TlAlPo2 (#140)
functional: HSE06
volume of the conventional unit cell: 540.1 Å³
number of atoms in the cell: 16
volume per atom: 33.76 Å³

GeSi2O6 (C222)
functional: PET-OMat-S (machine-learned potential)
cell volume: 268.0 Å³
number of atoms in the cell: 18

ordered SnGe0.5Si1.5N4 (#6)
functional: SevenNet-l3i5 (machine-learned potential)
unit-cell volume: 181.0 Å³
number of atoms in the cell: 14
volume per atom: 12.93 Å³

Hf2PbSiO8 (I-4m2)
functional: PBE
unit cell volume (24 atoms): 301.1 Å³

Ta2Ir5RuAl4 (#139)
functional: r2SCAN
volume of the unit cell: 339.7 Å³
number of formula units Z: 2

TaC (#194)
functional: PBE
volume of the unit cell (Z = 2): 52.80 Å³

Li2AuTl (#225)
functional: PBE
conventional cell volume: 283.4 Å³
number of formula units Z: 4

Bi2Sb4Se6Te3 (#12)
functional: PBE+D3(BJ)
conventional cell volume (30 atoms): 857.9 Å³

TaVSi2AsP (#99)
functional: HSE06
unit cell volume (Z = 1): 86.83 Å³

BaAg4Al9 (#140)
functional: r2SCAN
volume of the conventional unit cell: 1052 Å³
number of formula units Z: 4

delafossite YCuO2 (#166)
functional: HSE06
cell volume V (hexagonal axes): 183.9 Å³
number of atoms in the cell: 12

W2SeS6O3 (#65)
functional: PBE
unit-cell volume: 534.0 Å³
number of atoms in the cell: 24
volume per atom: 22.25 Å³